| Formula | Symmetry | Theory | Isochoric heat capacity (50 K) [J/(mol K)] | Isochoric heat capacity (100 K) [J/(mol K)] | Isochoric heat capacity (200 K) [J/(mol K)] | Isochoric heat capacity (298 K) [J/(mol K)] | Isochoric heat capacity (600 K) [J/(mol K)] | Isochoric heat capacity (1000 K) [J/(mol K)] | experiment |
|---|---|---|---|---|---|---|---|---|---|
| CH₅FO₄PSc | P2₁2₁2₁ | r²SCAN+rVV10 | 29 | 73 | 134 | 172 | 234 | 269 | - |
| Cs₂ThBr₅Cl | I4mm | r²SCAN+rVV10 | 146.7 | 191.7 | 214.2 | 219.6 | 223.2 | 224.1 | - |
| ZrSi2 | Pnma | r²SCAN | 7.8 | 30.3 | 56.4 | 65.4 | 72.3 | 73.8 | ZrSi2 (Cmcm): heat capacity 64.4 J/(mol K) (298 K) |
| Mg₃Mo₂Al₁₈ | Fd3̄m | r²SCAN | 74 | 262 | 451 | 513 | 557 | 568 | - |